First-principles data

Compound	Method	Remark	Result
Im-3m Li(110) on Pm-3m ThTe(110), fit 3	r²SCAN+rVV10	-	ideal work of separation 1.19 J/m^2; shortest interfacial contact distance 2.82 Å; contact potential Vc 0.799 eV
β-NaFeO2-structured MgSiN2(010) covered by CuAu(101)	r²SCAN+rVV10	this method failed its lab check	ideal work of separation 1.56 J/m^2; work of adhesion (limited to the metal's work of cohesion) 1.56 J/m^2; equilibrium contact angle 84 degrees
δ-ZnCl2(010)/orthorhombic YCuS2(100) interface	r²SCAN+rVV10	-	ideal work of separation 0.801 J/m^2; shortest interfacial contact distance 2.25 Å; interfacial dipole 1.02 eV
cubic HfC(100)/cubic RuSi(100) interface	r²SCAN+rVV10	this method failed a lab check: work of separation	ideal work of separation 3.59 J/m^2
orthorhombic Sr2PdO3(001)/tetragonal CdZnTe2(100) [zincblende (110)] interface	r²SCAN+rVV10	-	ideal work of separation 0.409 J/m^2; shortest interfacial contact distance 2.27 Å; interfacial dipole -1.99 eV
bcc Cr(110)/C-type Pr2O3(110) interface	r²SCAN+rVV10	this method failed a lab check: work of separation	ideal work of separation 1.66 J/m^2
hexagonal NiSb(10-10)/orthorhombic TiSi(110) interface, coincidence cell 2	r²SCAN+rVV10	-	ideal work of separation 2.03 J/m^2; shortest interfacial contact distance 2.35 Å; contact potential Vc 0.277 eV
orthorhombic Nb2C(100)/δ-Ni2Si(001) interface	r²SCAN+rVV10	-	ideal work of separation 4.56 J/m^2; shortest interfacial contact distance 1.97 Å; contact potential Vc -1.26 eV
Pnma Ir2Si(100) on Fm-3m BaTe(100)	r²SCAN+rVV10	this method failed a lab check: work of separation	ideal work of separation 1.50 J/m^2
orthorhombic PtSi(100)/trigonal Mg3Nb6O11(10-10) interface	r²SCAN+rVV10	this method failed a lab check: work of separation	ideal work of separation 2.17 J/m^2
Fd-3m LaRu2(100) on I4/mmm Ba2HfS4(001)	r²SCAN+rVV10	this method failed a lab check: work of separation	ideal work of separation 1.31 J/m^2
Fm-3m PbF2(111) on R-3m GeSb2Te4(0001)	r²SCAN+rVV10	-	ideal work of separation 0.347 J/m^2; shortest interfacial contact distance 3.60 Å; interfacial dipole 0.0455 eV